DFT results

| Crystal | Space group | System | Method | Remark | Result |
|---|---|---|---|---|---|
| CuSnOS | P4/nmm | - | r2SCAN+rVV10 | - | plasma frequency 3.22 eV; rms Fermi velocity 4.73 ×10⁵ m/s; resistivity times mean free path 23.9 ×10⁻¹⁶ Ω m²; lowest plasma frequency 0.68 eV; highest plasma frequency 3.91 eV; resistivity times mean free path along best axis 16.4 ×10⁻¹⁶ Ω m² |
| GaSrNaP2 | C2/m | - | r2SCAN+rVV10 | - | energy above hull 89 meV/atom; cohesive energy 3.40 eV/atom; density 3.29 g/cm³ |
| FeAl3 | P42/mnm | - | r2SCAN + SOC | The undoped crystal's own electrons and holes change the coefficient by 10 μV/K or more up to 10¹⁸ per cm³ at 300 K, up to 10¹⁹ at 600 K and up to 10²⁰ at 900 K, and the second set's often at heavier doping and lower temperature too. Those values hang on the gap, and on giving electrons and holes the same relaxation time. HSE06 gives these bands a gap of 0.65 eV | undoped Seebeck coefficient (a, 300 K) 163 μV/K; undoped Seebeck coefficient (a, 600 K) 122 μV/K; undoped Seebeck coefficient (a, 900 K) 85 μV/K; undoped Seebeck coefficient (c, 300 K) 198 μV/K; undoped Seebeck coefficient (c, 600 K) 128 μV/K; undoped Seebeck coefficient (c, 900 K) 89 μV/K |
| ZnRhZrMg | F-43m | - | r²SCAN | - | bulk modulus 123 GPa |
| CoSc | Cmcm | keeping the YCo lattice | MVS | doubtful | mean Fermi velocity 2.510 10⁵ m/s |
| NiPtMo2 | P4/mmm | - | r2SCAN+rVV10 | - | formation energy -0.13 eV per atom |
| SnCo8 | I4/mmm | - | PBEsol | - | lowest optical phonon at the zone centre (negative if imaginary) 121.4 cm⁻¹ |
| Al3ZnCu4 | Pmma | indium-for-aluminum substitution (In_Al) (site 1 of 3), 1 in every 12 substituted | LDA | doubtful: it includes the strain energy of another functional's geometry | substitution energy 0.95 eV |
| NpAgTl2Cl8 | P2/m | - | r2SCAN+U | - | formation energy -1.37 eV per atom |
| RbAs2F7 | P1 | - | r²SCAN | - | energy above hull 20 meV/atom; cohesive energy 3.71 eV/atom; density 3.37 g/cm³ |
| PbCoIrO6 | P312 | neutral lead self-interstitial (Pb_i), 27 atoms/cell | r2SCAN+rVV10 | - | density of states within about 0.4 eV of the Fermi level 0.423 states/eV per atom |
| chalcopyrite silver aluminum telluride | - | vanadium-for-silver substitution, 1 in every 8 substituted | PBEsol | - | substitution energy 1.81 eV |
| Cmcm TlI(010) on P63/mmc BaAgP(0001) | - | - | r2SCAN+rVV10 with HSE06 band edges | - | valence offset (film less substrate) -2.18 eV |
| Nb2AgPS10 | C2/c | (110) face, S termination above AgS3, P, Ag and S, from the bulk band edges | HSE06 | - | surface ionization energy 5.91 eV |
| tetradymite-type Sb2Te2Se | R-3m | holes | HSE06 + SOC | - | highest power factor over relaxation time (300 K) 20 ×10¹⁰ W/(m K² s); highest power factor over relaxation time (600 K) 46 ×10¹⁰ W/(m K² s); highest power factor over relaxation time (900 K) 70 ×10¹⁰ W/(m K² s) |
| Cu2SiTe2Se | Imm2 | - | r2SCAN+rVV10 | - | bulk modulus 65 GPa |
| TlAgSe | Pnma | - | HSE06+D3 | - | theoretical band gap 0.97 eV |
| chalcopyrite-ordered In0.5Ga0.5As | - | conduction-band electrons | r2SCAN + SOC | The undoped crystal's own electrons and holes change the coefficient by 10 μV/K or more up to 10¹⁸ per cm³ at 900 K, and the second set's often at heavier doping and lower temperature too. Those values hang on the gap, and on giving electrons and holes the same relaxation time. r2SCAN usually makes a gap too narrow. HSE06 gives these bands a gap of 0.80 eV | highest power factor over relaxation time (with a coefficient of at least 100 microvolt per K, 600 K) 1.9 ×10¹⁰ W/(m K² s); highest power factor over relaxation time (with a coefficient of at least 100 microvolt per K, 900 K) 4.4 ×10¹⁰ W/(m K² s) |
| KO8 | P1 | - | r2SCAN+rVV10 shifted to the HSE06 gap | - | refractive index at 589 nm (at 25° from c) 0.57; refractive index at 589 nm (at 47° from b) 0.92; refractive index at 589 nm (at 45° from b) 1.61 |
| V2Nb3HfN6 | P3m1 | - | PBEsol | - | bulk modulus 324 GPa |
| ZrNi2Si2 | I4/mmm | - | r²SCAN | - | density 6.48 g/cm³; energy above competing phases -43 meV/atom; cohesive energy 5.71 eV/atom; states at Fermi level 0.51 per eV per atom |
| Al9YCa2 | R-3m | - | r²SCAN | - | width of hyperbolic range 0.00 eV; mean interband ε2 from 800 to 2500 nm 63 |
| Na3OCl | Pm-3m | interstitial Na, in the growth that favours it most | r2SCAN with HSE06 band edges | - | formation energy with Fermi level at valence band top (charge +1) -2.06 eV; formation energy with Fermi level at valence band top (charge 0) 1.50 eV |
| ScMg5Ag6 | Immm | - | r²SCAN | - | interband ε2 (0.5 eV) 121; interband ε2 (0.75 eV) 62; interband ε2 (1 eV) 48; interband ε2 (1.25 eV) 32; interband ε2 (1.5 eV) 22; interband ε2 (2 eV) 12 |